Calculated properties

Cl12 Rb4 Rh1 S1 in P4/mmm by r2SCAN+rVV10 → E_form -1.41 eV atom⁻¹
YLu2F3Br6 in C2/m by LDA (remark: doubtful: it includes the strain energy of another functional's geometry) → E_form -2.85 eV atom⁻¹
Cs1 H3 Na2 in Immm by r2SCAN → E_form -0.27 eV atom⁻¹
C6 Ga3 Pb1 Sn1 Ti10 in P3m1 by PBEsol → E_form -0.77 eV atom⁻¹
Cs6HBr5 in C2/m by r2SCAN+rVV10 → E_form -1.72 eV atom⁻¹
Bi1 Na1 P2 S6 in P1 by r2SCAN → E_form -0.58 eV atom⁻¹
Co5 Nb1 Ti4 in P4/mmm by PBEsol → E_form -0.36 eV atom⁻¹
Co1 Sb1 Zr2 in P21/m by r2SCAN → E_form -0.57 eV atom⁻¹